Simulation summary

3R-CuLaO$_2$; GGA-PBEsol; unit cell volume (hexagonal axes): 212.3 Å³; number of formula units Z: 3
Hf3ZrO8 (I-42m); GGA-PBE; unit cell volume: 271.3 Å³; number of formula units Z: 2
Sn$_5$S$_4$Se (R-3m, No. 166); PET-OMAD-S (machine-learned potential); volume of the conventional unit cell (hexagonal axes, 30 atoms): 723.9 Å³; volume per atom: 24.13 Å³
VK$_3$O$_4$ (P2$_1$3, No. 198); r²SCAN; unit cell volume: 564.8 Å³; number of formula units Z: 4; volume per atom: 17.65 Å³
TaTiO$_4$ (Pc, No. 7); r2SCAN+U; unit cell volume (12 atoms): 135.5 Å³; volume per atom: 11.29 Å³
Nb$_5$Ta$_2$C$_3$Te$_8$ (P-3m1, No. 164); GGA-PBE; unit-cell volume (Z = 1): 405.5 Å³
zircon-type VGdO$_4$; CHGNet 0.3.0 (machine-learned potential); volume of the unit cell (24 atoms): 341.8 Å³
CuS (P6$_3$mc, No. 186); DFT-LDA; unit-cell volume: 65.44 Å³; number of atoms in the cell: 4
BaC18H (P-6); r²SCAN; conventional cell volume: 200.0 Å³; number of atoms in the cell: 20
Pd$_2$RbCs$_3$H$_4$ (Amm2, No. 38); N12; unit-cell volume: 528.5 Å³; number of formula units Z: 2
NbRu4Zn2Ge (P4/mmm); PET-OMat-S (machine-learned potential); unit-cell volume: 114.3 Å³; number of atoms in the cell: 8
Al$_2$GaInN$_4$ (C2/m, No. 12); BEEF-vdW; volume of the conventional unit cell (16 atoms): 159.4 Å³
NbScO$_4$ (I4$_1$/a, No. 88); GGA-PBEsol; unit cell volume (Z = 4): 258.1 Å³
GaIn2BP4 (Pm); HSE; volume of the conventional unit cell (8 atoms): 161.3 Å³
Ti2TaN2 (P4/nmm); r²SCAN; unit cell volume (Z = 2): 113.9 Å³
SnGe$_8$C$_3$ (Pmm2, No. 25); HSE; conventional cell volume: 216.6 Å³; number of formula units Z: 1; volume per atom: 18.05 Å³
GaZrSc$_2$C (P4/mmm, No. 123); r2SCAN+SOC; cell volume V (Z = 1): 89.23 Å³
VNi5 (F-43m); rMS-RPBEl; unit cell volume: 266.8 Å³; number of atoms in the cell: 24
zinc-blende BeS; GGA-PBEsol; volume of the conventional unit cell: 113.3 Å³; number of atoms in the cell: 8
Ta$_7$La$_7$NaIO$_{32}$ (P1, No. 1); r2SCANh; volume of the conventional unit cell: 650.9 Å³; number of formula units Z: 1; volume per atom: 13.56 Å³
AlB$_5$P$_6$ (Amm2, No. 38); DFT-LDA; volume of the conventional unit cell (24 atoms): 395.3 Å³
AcCsOSe (R3m, No. 160); GGA-PBEsol; unit-cell volume (hexagonal axes, Z = 3): 353.5 Å³
FeMn$_4$P$_3$ (P6$_3$22, No. 182); GGA-PBE; volume of the conventional unit cell (Z = 2): 178.1 Å³
K2AuH3 (C2/c); r²SCAN; cell volume V: 478.3 Å³; number of formula units Z: 4; volume per atom: 19.93 Å³